r²SCAN run on Rb2W4O13 (P6) finished: maximum longitudinal piezoelectric constant e_33 = 4.72 C/m², maximum longitudinal piezoelectric coefficient d_33 = 44.5 pC/N, piezoelectric voltage coefficient g_33 along the direction of its maximum = 120.8 mV m/N, largest shear piezoelectric strain constant = 46.6 pC/N, d_h = 10.4 pC/N, maximum electromechanical coupling coefficient k_t² = 49.8 %